Calculated properties

According to GGA-PBEsol, CoAgBi6 (R-3) has a mean atomic volume of 26.8 Å3/atom. According to PBEsol+DMFT, WMoS4 (Amm2) has a long-time d-shell moment in the paramagnet (maximum over sites) of 0.032 Bohr magnetons and a maximum instantaneous local moment of a d shell of 1.719 Bohr magnetons. According to r²SCAN, BaCaS2 (P63/mmc) has a lowest zone-centre optic mode frequency (negative when imaginary) of 60.20 cm^-1, a direction-averaged optical dielectric constant of 4.619, a directionally averaged long-wavelength refractive index of 2.149 and an optical anisotropy Δn (ne − no) of 0.076. According to r²SCAN, LiCoN (Pmma) has a magnetization of 0.00 T, a modulus of the electron spin polarization P(EF) of 0.00 % and an E(lowest non-FM order) − E(FM) of -239 meV per magnetic atom.